{"compound": "amorphous Ge17Se50Te33", "method": "r²SCAN+rVV10", "remark": "a learned potential made the glass; its conductivities tend to be high", "Cahill–Pohl κ_min at 300 K [W m⁻¹ K⁻¹]": 0.24, "Cahill minimum lattice thermal conductivity κ_min at high temperature [W m⁻¹ K⁻¹]": 0.25, "vL [km/s]": 2.16, "transverse sound velocity [km/s]": 1.17}
{"compound": "a-Hf0.67Y0.19Zr0.14O0.818N0.725", "method": "r²SCAN+rVV10", "remark": "a learned potential made the glass", "Cahill–Pohl κ_min at 300 K [W m⁻¹ K⁻¹]": 0.91, "Cahill minimum lattice thermal conductivity κ_min at high temperature [W m⁻¹ K⁻¹]": 1.0, "vL [km/s]": 5.06, "transverse sound velocity [km/s]": 2.62}
{"compound": "a-(Al2O3)0.743(B2O3)0.095(Li2O)0.067(SiO2)0.095", "method": "r²SCAN+rVV10", "remark": "a learned potential made the glass", "Cahill–Pohl κ_min at 300 K [W m⁻¹ K⁻¹]": 1.4, "Cahill minimum lattice thermal conductivity κ_min at high temperature [W m⁻¹ K⁻¹]": 1.8, "vL [km/s]": 7.47, "transverse sound velocity [km/s]": 4.22}
{"compound": "a-(SiO2)0.77(ZrO2)0.23", "method": "r²SCAN+rVV10", "remark": "a learned potential made the glass", "Cahill–Pohl κ_min at 300 K [W m⁻¹ K⁻¹]": 0.97, "Cahill minimum lattice thermal conductivity κ_min at high temperature [W m⁻¹ K⁻¹]": 1.1, "vL [km/s]": 5.42, "transverse sound velocity [km/s]": 3.13}
{"compound": "a-Ge50Te19Se31 (at.%)", "method": "r²SCAN+rVV10", "remark": "a learned potential made the glass; its conductivities tend to be high", "Cahill–Pohl κ_min at 300 K [W m⁻¹ K⁻¹]": 0.35, "Cahill minimum lattice thermal conductivity κ_min at high temperature [W m⁻¹ K⁻¹]": 0.36, "vL [km/s]": 2.78, "transverse sound velocity [km/s]": 1.54}
{"compound": "a-(Ga2O3)0.342(GeO2)0.389(WO3)0.268", "method": "r²SCAN+rVV10", "remark": "a learned potential made the glass; the cells have voids", "Cahill–Pohl κ_min at 300 K [W m⁻¹ K⁻¹]": 0.72, "Cahill minimum lattice thermal conductivity κ_min at high temperature [W m⁻¹ K⁻¹]": 0.77, "vL [km/s]": 3.92, "transverse sound velocity [km/s]": 2.17}
{"compound": "amorphous Al73Si22Ba5 oxide", "method": "r²SCAN+rVV10", "remark": "a learned potential made the glass", "Cahill–Pohl κ_min at 300 K [W m⁻¹ K⁻¹]": 1.2, "Cahill minimum lattice thermal conductivity κ_min at high temperature [W m⁻¹ K⁻¹]": 1.5, "vL [km/s]": 6.62, "transverse sound velocity [km/s]": 3.78}
{"compound": "amorphous Si87Al13 oxynitride with 22% N", "method": "r²SCAN+rVV10", "remark": "a learned potential made the glass", "Cahill–Pohl κ_min at 300 K [W m⁻¹ K⁻¹]": 1.2, "Cahill minimum lattice thermal conductivity κ_min at high temperature [W m⁻¹ K⁻¹]": 1.5, "vL [km/s]": 7.00, "transverse sound velocity [km/s]": 4.08}
{"compound": "a-As17Sb50Se24S9 (at.%)", "method": "r²SCAN+rVV10", "remark": "a learned potential made the glass; its conductivities tend to be high", "Cahill–Pohl κ_min at 300 K [W m⁻¹ K⁻¹]": 0.29, "Cahill minimum lattice thermal conductivity κ_min at high temperature [W m⁻¹ K⁻¹]": 0.30, "vL [km/s]": 2.46, "transverse sound velocity [km/s]": 1.34}
{"compound": "amorphous C40Si36N24 at 2.122 g/cm³", "method": "r²SCAN+rVV10", "remark": "a learned potential made the glass", "Cahill–Pohl κ_min at 300 K [W m⁻¹ K⁻¹]": 1.3, "Cahill minimum lattice thermal conductivity κ_min at high temperature [W m⁻¹ K⁻¹]": 1.8, "vL [km/s]": 8.71, "transverse sound velocity [km/s]": 5.07}
{"compound": "a-(Ta2O5)0.724(SiO2)0.276", "method": "r²SCAN+rVV10", "remark": "a learned potential made the glass", "Cahill–Pohl κ_min at 300 K [W m⁻¹ K⁻¹]": 0.72, "Cahill minimum lattice thermal conductivity κ_min at high temperature [W m⁻¹ K⁻¹]": 0.77, "vL [km/s]": 3.87, "transverse sound velocity [km/s]": 2.21}
{"compound": "a-(Al2O3)0.299(ZnO)0.507(In2O3)0.194", "method": "r²SCAN+rVV10", "remark": "a learned potential made the glass", "Cahill–Pohl κ_min at 300 K [W m⁻¹ K⁻¹]": 1.1, "Cahill minimum lattice thermal conductivity κ_min at high temperature [W m⁻¹ K⁻¹]": 1.2, "vL [km/s]": 5.70, "transverse sound velocity [km/s]": 2.94}